Task: estimate the r²SCAN result for the (116) facet of CaCoNiSi2 (I-4m2, No. 119).
Answer: γ_surf 1.51 J m-2

Q: What does r²SCAN give for recoil-free γ-ray resonance absorption by gold-197 in ZrFe4Au (F-43m, No. 216)?
A: The quadrupole splitting ΔEQ of Au is 0.00 mm/s.